At the r2SCAN level, Al<sub>2</sub>As<sub>2</sub>GaSb (I-4m2, #119) (under uniaxial strain of +2.25% in the [100] direction) shows a lattice parameter c of 17.35 angstrom, a crystal density of 4.332 g cm⁻³, a mean NN distance of 2.513 angstrom, a shortest Al–X distance (X in the first shell) of 2.484 angstrom, a longest Al–neighbour distance in the first coordination sphere of 2.640 angstrom and an average transverse strain of -0.534 %.
According to r2SCAN, STeZn<sub>2</sub> (R3m, #160) (+1% isotropic strain within the (10-10) plane) has a lattice parameter c of 20.18 angstrom, a crystal density of 4.975 g cm⁻³, a mean NN distance of 2.422 angstrom, a shortest Zn–X distance (X in the first shell) of 2.335 angstrom, a longest Zn–neighbour distance in the first coordination sphere of 2.658 angstrom and an ε<sub>⊥</sub> (normal to the (10-10) plane) of -0.730 %.